Calculated properties

PBE+D3(BJ) predicts that rhombohedral antimony triselenide has a volume of the conventional unit cell (hexagonal axes, 15 atoms) of 392.0 Å³.